AuAlSrS3 (space group Cmcm) by r2SCAN -> hole mass (harmonic mean over directions) 0.878 m_e
Ag2HgBr4 (space group I-42m) by LDA -> hole mass (harmonic mean over directions) 0.612 m_e
CaSbAsO6 (space group P-31m) by AM05 (remark: doubtful) -> hole mass (harmonic mean over directions) 4.093 m_e
Sn2YNaO6 (space group P4/mmm) by r2SCAN -> hole mass (harmonic mean over directions) 1.621 m_e
AlInSrTe2Se2 (space group Pnc2) by r2SCAN+D3(BJ)-ATM -> hole mass (harmonic mean over directions) 0.785 m_e, highest zone-centre vibration of the computed cell 361.6 cm⁻¹, energy of mixing from SrInAlTe4 and SrInAlSe4 in the P4/nbm structure 19.88 meV/atom
HfZnN2 (space group I-42d) by PBEsol (remark: doubtful) -> hole mass (harmonic mean over directions) 1.376 m_e
InNaH4 (space group Cmcm) by GAM (remark: doubtful: it relaxed to a cell whose proportions differ from the given one's by over 8%) -> hole mass (harmonic mean over directions) 1.310 m_e
trirutile lithium hexafluorotitanate, +2.4% biaxial strain in the (100) plane by PBEsol -> hole mass (harmonic mean over directions) 4.006 m_e, energy relative to the unstrained cell 2.406 meV/atom, mean in-plane stress, positive in tension 2.053 GPa
GaAl3P2Sb2 (space group Cm) by r2SCAN -> hole mass (harmonic mean over directions) 0.232 m_e
GaAuScLi (space group F-43m) by MGGAC -> hole mass (harmonic mean over directions) 0.334 m_e
W2InScO8 (space group P-3m1) by TASK (remark: doubtful) -> hole mass (harmonic mean over directions) 2.451 m_e
AlPS2TeSe (space group P1), 1 + 1 superlattice by LDA -> hole mass (harmonic mean over directions) 0.778 m_e
BiInRb2IBr5 (space group P1) by PBEsol -> hole mass (harmonic mean over directions) 0.184 m_e, shear modulus (Hill average) 4.60 GPa, Young's modulus (Hill average) 12.49 GPa, Poisson's ratio (Hill average) 0.356, longitudinal speed of sound in a polycrystal 2.203 km/s
Mg2FeH6 (magnesium iron hydride) (space group Fm-3m), at 20 GPa by vdW-DF (remark: doubtful) -> hole mass (harmonic mean over directions) 7.135 m_e
Ag2BaSiS4 (space group I-42m) by PBEsol -> hole mass (harmonic mean over directions) 0.480 m_e, shear modulus (Hill average) 16.10 GPa, Young's modulus (Hill average) 44.14 GPa, elastic constant C11 86.66 GPa, elastic constant C12 74.81 GPa, elastic constant C13 43.44 GPa
SnSi4C5 (space group P3m1) by AK13 -> hole mass (harmonic mean over directions) 0.671 m_e
AlIn2As3 (space group C2221) by r2SCAN -> hole mass (harmonic mean over directions) 0.144 m_e
Sr2AlNbO6 (space group Fm-3m), +2.25% biaxial strain in the (111) plane, other dimensions held by BEEF-vdW (remark: doubtful: the result may have an error that comes from the set-up or the analysis) -> hole mass (harmonic mean over directions) 1.313 m_e
HfAg2Se3 (space group Imm2) by PBEsol (remark: doubtful) -> hole mass (harmonic mean over directions) 0.440 m_e
Al2Se3S2 (space group Cm) by mBEEF -> hole mass (harmonic mean over directions) 0.461 m_e
ordered W0.75Mo0.25SO (space group Pm) by r2SCAN+D3(BJ) -> hole mass (harmonic mean over directions) 0.533 m_e, highest zone-centre vibration of the computed cell 642.9 cm⁻¹, energy of mixing from W3MoS8 and W3MoO8 in the Pmm2 structure 50.24 meV/atom
C52H46O4 (space group P-1) by HSE06+D3 (remark: doubtful) -> hole mass (harmonic mean over directions) 2.453 m_e
ordered Mg0.25Cd0.5Zn0.25Te (space group Cm) by BEEF-vdW -> hole mass (harmonic mean over directions) 0.278 m_e, shear modulus (Hill average) 13.24 GPa, Young's modulus (Hill average) 35.16 GPa, highest zone-centre vibration of the computed cell 249.6 cm⁻¹, energy of mixing from Cd3ZnTe4 and Mg3ZnTe4 in the Cm structure 0.723 meV/atom, Poisson's ratio (Hill average) 0.327
LaAuO (space group R-3m) by r2SCAN -> hole mass (harmonic mean over directions) 1.065 m_e